First-principles data

| compound | symmetry | case | functional | remark | result |
|---|---|---|---|---|---|
| KBeCrS$_{3}$ | No. 63 | - | r2SCAN | - | energy above the convex hull 0.0 meV/atom; cohesive energy 4.08 eV/atom; crystallographic density D$_{x}$ 2.79 g/cc |
| antiperovskite Sr$_{3}$SnO | - | -0.8% strain applied along the [001] axis | SCAN | - | V/N 27.0 A^3/atom |
| CsHgInI$_{6}$ | No. 149 | - | HSE12 | - | calculated minimum direct band gap 2.869 eV |
| Ba$_{2}$C$_{2}$At | No. 15 | - | r²SCAN+rVV10 | - | hyperbolic spectral bandwidth Δ(ħω) 1.02 eV; mean ε2 over 800–2500 nm (interband only, no Drude term) 4.3 |
| LaIr2Sn4 | Pnma | - | r2SCAN | - | n(La 5d) per atom summed over filled states 2.4; occupied La 5d band center relative to the Fermi level -3.14 eV; n(La 4f) per atom summed over filled states 0.2; occupied La 4f band center relative to the Fermi level -1.87 eV; n(Ir 5d) per atom summed over filled states 8.2; occupied Ir 5d band center relative to the Fermi level -2.88 eV |
| 8H-ZnS | - | Va$_{S}$, Wyckoff position 2b at (1/3, 2/3, 0.47) | r²SCAN with HSE06 band edges | further charges may be stable | spectral width of the emission at T = 300 K (h⁺ capture, initial q = +1) 0.58 eV |
| AgBi$_{3}$Te$_{5}$ | No. 12 | Va$_{Bi}$, most favourable growth environment for this defect, position 4i, (x, y, z) = (0.03, 0, 0.29) | r²SCAN+rVV10 with HSE06 band edges | further charges may be stable | defect formation energy at mid-gap 0.20 eV |
| KMnOsO6 | P312 | - | r2SCAN | - | shortest Mn–O distance 1.88 Å; shortest Os–O distance 1.88 Å; shortest K–O distance 2.75 Å |
| Y$_{3}$ZnGa$_{2}$ | - | (110)-oriented slab, thickness t ≈ 10 Å | SG4 | - | work function φ 3.48 eV |
| CsMn$_{2}$O$_{4}$ | No. 59 | - | r²SCAN+U | - | effective hole mass along the crystallographic c axis 1.1 m_e; m$_{h}$* along a 2.6 m_e; m$_{h}$* (∥ b) 19 m_e |
| CrAl$_{2}$ | No. 191 | - | PBEsol | - | lowest optical phonon frequency at Γ (imaginary shown as negative) -126.4 1/cm |
| SrP$_{2}$ | No. 14 | (001) surface, terminated by half a plane of Sr, with P beneath | r2SCAN | - | surface energy γ 0.77 J/m2 |